First-principles data

According to r2SCAN with HSE06 band edges, a Ti-on-Zr antisite in PZT 25/75 [I4mm] (optimal growth conditions for forming the defect) (remark: further charges may be stable; Its formation energy is below zero at every Fermi level, so either the crystal takes up this defect in bulk, or a competing phase that would limit it isn't listed) has an E$_{form}$ at the VBM (q = -2) of 6.77 eV.
According to r2SCAN+rVV10, C$_5$H$_6$ClCrNO$_3$ [Cc] has a magnitude of the Cr quadrupole coupling constant of 22.4 MHz, a highest NQR transition frequency for Cr of 11.3 MHz, a principal EFG component V$_{zz}$ at the Cl site of 15.3 ×10²¹ V/m², an asymmetry parameter η of the Cl EFG tensor of 0.02, a magnitude of the Cl quadrupole coupling constant of 30.2 MHz and a highest NQR transition frequency for Cl of 15.1 MHz.
At the r2SCAN level, cesium perrhenate (0 0 1) [Pnma] (O termination above O and Re) shows a surface energy of 0.18 J m⁻².
At the r2SCAN level, Ba$_3$Cu$_2$O$_5$ (barium copper oxide) [Immm] (remark: without LO-TO splitting) shows a highest-frequency Γ mode without LO–TO splitting of 490 1/cm.
According to r2SCAN, the (001) surface of MnPdZn [P4/mmm] has a vacuum work function of 4.23 eV.
At the r2SCAN level, MoMnGaC (molybdenum manganese gallium carbide) [P6$_3$mc] shows a shortest Mn–C distance of 2.00 Å, a shortest Mo–C distance of 2.11 Å and a shortest Mn–Ga distance of 2.65 Å.
At the r2SCAN+rVV10 level, Al$_2$AsSb [I-42d] shows a D$_{calc}$ of 4.04 g/cc, an energy above the lowest-energy combination of other phases of 18 meV per atom and a cohesive energy per atom of 3.74 eV/atom.
According to HSE06, a S-on-Mo antisite in 2H-molybdenum disulphide has a trap level E$_t$ − E$_v$ (0/-1) of 0.80 eV and a trap depth E$_c$ − E$_t$ (0/-1) of 0.66 eV.
According to r2SCAN, SrRuIrSn2 [P4/nmm] has a stiffness coefficient c$_{11}$ of 145 GPa, a stiffness coefficient c$_{12}$ of 79.6 GPa, a stiffness coefficient c$_{13}$ of 95.2 GPa, a stiffness coefficient c$_{33}$ of 142 GPa, a stiffness coefficient c$_{44}$ of 27.2 GPa and a stiffness coefficient c$_{66}$ of 36.5 GPa.
At the HSE06 + SOC level, holes in Bi2ScAlO6 [P21/c] shows a largest ratio of power factor to scattering time at 300 K of 11 ×10¹⁰ W/(m K² s), a largest ratio of power factor to scattering time at 600 K of 29 ×10¹⁰ W/(m K² s) and a largest ratio of power factor to scattering time at 900 K of 42 ×10¹⁰ W/(m K² s).
At the HSE06+BSE level, magnesium zirconate [R-3] shows a ground-state direct-exciton binding energy of 0.943 eV, a first bright exciton energy E$_X$ of 5.353 eV and an index of refraction n at a wavelength of 589 nm accounting for electron-hole attraction of 2.079.
At the HSE06 level, MgGaAlTeSe3 [P1] shows a computed smallest direct band-gap energy E$_g$,dir of 2.87 eV, a computed band gap including spin-orbit coupling of 2.73 eV and a computed smallest same-k valence-to-conduction gap with SOC of 2.73 eV.
According to r2SCAN, Se on O's site in amorphous Al2O3 (mean over sites, Fermi level at the valence band's top, against trigonal Se and O2 molecules) (remark: the same calculation in HSE06 failed its lab check; a learned potential made the glass) has a ΔE$_f$ (charge state +2) of 3.72 eV, a ΔE$_f$ (charge state +1) of 4.73 eV, a ΔE$_f$ (charge state 0) of 5.64 eV and a ΔE$_f$ (charge state -1) of 10.33 eV.
At the r2SCAN level, Ag$_5$Cu$_2$F$_{12}$ (silver copper fluoride) [C2/m] shows a computed E$_g$ of 0.00 eV.
According to r2SCAN with HSE06 band edges, the Si vacancy in BaN$_{10}$Si$_7$ [Pc] (2a (0.42, 0.03, 0.34), allowed μ$_i$ giving the lowest defect ΔH$_f$) (remark: further charges may be stable) has an E$_{form}$ at the VBM (q = +4) of 3.54 eV, an E$_{form}$ at the VBM (q = +3) of 3.67 eV, an E$_{form}$ at the VBM (q = +2) of 4.23 eV, an E$_{form}$ at the VBM (q = +1) of 6.04 eV, an E$_{form}$ at the VBM (q = 0) of 8.09 eV and an E$_{form}$ at the VBM (q = -1) of 10.20 eV.
According to r2SCAN, SrReH$_9$ (strontium rhenium hydride) [P6$_3$/mmc] has an electron effective mass in the ab plane of 1.7 m0 and a m$_e$* along c of 1.1 m0.
According to r2SCAN+rVV10, Ba$_2$CuAuP$_2$ (barium copper gold phosphide) [P-6m2] has a Drude plasma energy ħΩ_p of 1.72 eV, a v$_F$,rms of 4.65 ×10⁵ m/s, a ρλ of 81.2 ×10⁻¹⁶ Ω m², an ω$_p$,min of 0.97 eV, an ω$_p$,max of 1.99 eV and a ρλ product along the best axis of 63.6 ×10⁻¹⁶ Ω m².
At the r2SCAN+rVV10 level, LaBiO$_2$ (lanthanum bismuth oxide) [Cccm] shows an average volume per atom of 20.9 Å3/atom.
At the r2SCAN+rVV10 with dielectric-dependent hybrid r2SCAN band edges level, I-42d ZnSnP2(110) on I-42d AgInS2(110) (remark: not checked against measurements) shows an E$_v$(ZnSnP$_2$) - E$_v$(AgInS$_2$) of 0.67 eV and an E$_c$(ZnSnP$_2$) - E$_c$(AgInS$_2$) of 0.69 eV.
At the r2SCAN level, Tm2CoGe2 [C2/m] (remark: 4f moments left out) shows a d ln μ/d ln V of the magnetic moment μ of 9.35 and a bulk modulus (K) of 99.8 GPa.
According to r2SCAN+rVV10, Mn$_2$ZrTe$_4$ (manganese zirconium telluride) [C2/m] has a stiffness coefficient c$_{11}$ of 81.0 GPa, a stiffness coefficient c$_{12}$ of 32.8 GPa, a stiffness coefficient c$_{13}$ of 30.8 GPa, a stiffness coefficient c$_{22}$ of 76.4 GPa, a stiffness coefficient c$_{23}$ of 21.5 GPa and a stiffness coefficient c$_{33}$ of 93.3 GPa.
At the r2SCAN level, intermetallic Ti$_4$MoOs$_3$ [Im-3m] shows a D$_{calc}$ of 12.02 g/cc, an energy above the lowest-energy combination of other phases of 15 meV per atom, a cohesive energy per atom of 6.68 eV/atom and a Fermi-level density of states of 0.62 per eV per atom.
At the HSE06 level, a Ge-on-Mg antisite in orthoenstatite-type magnesium metagermanate (on the 8c site with fractional coordinates (0.15, 0.12, 0.16)) (remark: further charges may be stable) shows a trap level E$_t$ − E$_v$ (+2/0) of 3.57 eV and a trap depth E$_c$ − E$_t$ (+2/0) of 1.42 eV.
At the r2SCAN + SOC level, p-type transport in InAlSnF$_6$ (indium aluminum tin fluoride) [Cm] shows a largest ratio of power factor to scattering time at 300 K of 17 ×10¹⁰ W/(m K² s), a largest ratio of power factor to scattering time at 600 K of 18 ×10¹⁰ W/(m K² s) and a largest ratio of power factor to scattering time at 900 K of 16 ×10¹⁰ W/(m K² s).